Computed values

gamma-TiAl by EAM (force field) => conventional cell volume (Z = 1) 33.46 Å³, volume per atom 16.73 Å³
RuIrSi4 (space group P4/mmm) by PBEsol => volume of the unit cell 90.24 Å³, number of atoms in the cell 6
NaPdGa6 (space group P4/mmm) by PBE => unit cell volume (8 atoms) 159.2 Å³
PdSnTe<sub>4</sub> (space group C2/m) by rev-vdW-DF2 => volume of the conventional unit cell (12 atoms) 358.4 Å³, volume per atom 29.87 Å³
YZrNi<sub>8</sub>B<sub>2</sub> (space group P6/mmm) by r2SCAN => unit cell volume (Z = 1) 141.8 Å³, volume per atom 11.82 Å³
Sc<sub>3</sub>P<sub>2</sub>Se (space group Immm) by MACE-MPA-0 (machine-learned potential) => unit-cell volume 230.7 Å³, number of atoms in the cell 12
Cr<sub>4</sub>Rh<sub>3</sub>Ir<sub>2</sub> (space group C2/m) by r2SCAN => unit cell volume (Z = 2) 245.3 Å³, volume per atom 13.63 Å³
Li2PbGeS3Se (space group Cm) by SevenNet-0 (machine-learned potential) => unit cell volume (Z = 2) 359.9 Å³